Computed values

cubic Zn3BeSe4 in P-43m, #215, F_Se center
functional: r2SCAN with HSE06 band edges
(+/−) CTL above the VBM: 1.88 eV
(+/−) CTL below the CBM: 1.11 eV

rhombohedral K2ScInCl6 in R-3, #148
functional: DFT (PBEsol)
elastic stiffness c44: 6.11 GPa
maximum zone-centre vibrational frequency of the computational cell: 271.4 cm⁻¹
VRH Poisson's ratio: 0.361
longitudinal sound speed in the polycrystalline material: 3.222 km/s
vt (polycrystal): 1.501 km/s
Debye characteristic temperature from elastic data: 162.0 K

orthorhombic Cu2MgGeS2Te2 in Fmm2, #42, keeping the Cu2CdGeS2Te2 lattice
functional: r2SCAN meta-GGA
remark: without LO-TO splitting
highest phonon wavenumber at q = 0 (without LO–TO splitting): 303 cm⁻¹

crystalline MoTaN2 on an amorphous ZrO2 substrate, with 7 O/nm² at the interface
functional: r2SCAN with HSE06 band edges
remark: a learned potential made the glass; doubtful
hole injection barrier: 2.953 eV

hexagonal YNiP in P63/mmc, #194
functional: r2SCAN meta-GGA
Y 4d orbital occupancy per atom: 2.1
occupied Y 4d band center relative to the Fermi level: -2.92 eV
Ni 3d orbital occupancy per atom: 8.9
occupied Ni 3d band center relative to the Fermi level: -2.07 eV
P 3p orbital occupancy per atom: 4.0
occupied P 3p band center relative to the Fermi level: -3.96 eV

monoclinic TlSrNbS4 in P21/m, #11
functional: r2SCAN+rVV10
Nb–S nearest-neighbor distance: 2.27 Å
Sr–S nearest-neighbor distance: 3.01 Å
Tl–S nearest-neighbor distance: 3.24 Å

monoclinic GaAlAsSb in Cm, #8, (010) surface, 5.3 Å thick film
functional: DFT-LDA
calculated band gap Eg: 0.00 eV

hexagonal Ca3RhIn3Ge2 in P-62m, #189
functional: r2SCAN meta-GGA
N(EF): 0.63 per eV per atom

C14H24Si2 in C2/m
functional: r2SCAN+rVV10
conduction-band effective mass: 3.20 m₀

tetragonal CaCoSn in P4/nmm, #129
functional: r2SCAN+rVV10
shear modulus G: 33.2 GPa
Young's modulus of elasticity: 82.9 GPa
lateral contraction ratio ν: 0.25
mass density: 5.30 g/cc
inverse volume compressibility: 55.1 GPa
AU: 0.59

Au2Cu8Si, (100) film, about 13 Å thick (on the ordered crystal's own axes)
functional: GAM
average DOS within approximately ±0.2 eV of the Fermi level: 0.284 states/eV per atom

monoclinic Na2Sn(C2O4)2 in C2/c, #15
functional: r2SCAN meta-GGA
r2SCAN band gap before spin-orbit correction: 3.12 eV